When SnTe₂ (Pa3̄, #205) (started as Pbca) is calculated with rVV10, the isotropic Poisson ratio (VRH) is 0.441, the longitudinal wave speed cL in a polycrystal is 2.560 km/s, the aggregate shear-wave velocity VS is 0.834 km/s and the θD from elastic constants is 84.44 K. When RbIF (I4/mmm, #139) is calculated with r²SCAN (remark: doubtful: two programs disagree under PBEsol), the isotropic Poisson ratio (VRH) is 0.391.